r2SCAN predicts that Li2PtSi3 (P63/mmc) has a per-atom electron population of the occupied Pt(5d) states of 8.9, an occupied Pt 5d band center relative to the Fermi level of -5.11 eV, a per-atom electron population of the occupied Si(3p) states of 3.1 and an occupied Si 3p band center relative to the Fermi level of -4.61 eV.
r2SCAN+U predicts that RbLiUBr5 (C2/c) has a per-atom electron population of the occupied Rb(4p) states of 6.0, a VBM-referenced center of mass of the occupied Rb 4p partial DOS of -11.27 eV, a per-atom electron population of the occupied U(6d) states of 1.7, a per-atom electron population of the occupied U(5f) states of 3.2, a VBM-referenced center of mass of the occupied U 5f partial DOS of -0.14 eV and a per-atom electron population of the occupied Br(4p) states of 5.5.
r2SCAN+rVV10 predicts that C$_{12}$H$_{16}$Br$_2$N$_2$Na$_2$O$_7$S$_2$ (#5) has a per-atom electron population of the occupied H(1s) states of 0.6, a VBM-referenced center of mass of the occupied H 1s partial DOS of -6.12 eV, a per-atom electron population of the occupied S(3p) states of 1.5, a VBM-referenced center of mass of the occupied S 3p partial DOS of -7.04 eV, a per-atom electron population of the occupied Br(4p) states of 4.9 and a VBM-referenced center of mass of the occupied Br 4p partial DOS of -2.16 eV.
r2SCAN+rVV10 gives C12H11ClN4O (P-1) a per-atom electron population of the occupied C(2p) states of 2.6, a VBM-referenced center of mass of the occupied C 2p partial DOS of -5.25 eV, a per-atom electron population of the occupied H(1s) states of 0.6, a VBM-referenced center of mass of the occupied H 1s partial DOS of -5.93 eV, a per-atom electron population of the occupied O(2p) states of 4.6 and a VBM-referenced center of mass of the occupied O 2p partial DOS of -3.50 eV.
r2SCAN+rVV10 predicts that K2 Mg1 Se4 Zr1 (#10) has a per-atom electron population of the occupied K(3p) states of 6.0, a VBM-referenced center of mass of the occupied K 3p partial DOS of -13.51 eV, a per-atom electron population of the occupied Zr(4d) states of 2.6, a per-atom electron population of the occupied Se(4p) states of 5.0 and a VBM-referenced center of mass of the occupied Se 4p partial DOS of -1.90 eV.
r2SCAN+rVV10 gives Ag7 Sn1 Te6 (#146) a per-atom electron population of the occupied Ag(4d) states of 9.9, an occupied Ag 4d band center relative to the Fermi level of -4.31 eV, a per-atom electron population of the occupied Sn(5s) states of 1.6, an occupied Sn 5s band center relative to the Fermi level of -6.85 eV, a per-atom electron population of the occupied Sn(5p) states of 2.1 and a per-atom electron population of the occupied Te(5s) states of 1.8.
r2SCAN+U predicts that F4 Pu2 Te1 (#166) has a per-atom electron population of the occupied Pu(6d) states of 1.3, a VBM-referenced center of mass of the occupied Pu 6d partial DOS of -5.45 eV, a per-atom electron population of the occupied Pu(5f) states of 5.2, a VBM-referenced center of mass of the occupied Pu 5f partial DOS of -1.75 eV, a per-atom electron population of the occupied Te(5s) states of 1.6 and a VBM-referenced center of mass of the occupied Te 5s partial DOS of -10.47 eV.
r2SCAN predicts that Sr2NiCu3 (Fmmm) has a per-atom electron population of the occupied Ni(3d) states of 9.1, an occupied Ni 3d band center relative to the Fermi level of -1.18 eV, a per-atom electron population of the occupied Cu(3d) states of 9.8 and an occupied Cu 3d band center relative to the Fermi level of -2.91 eV.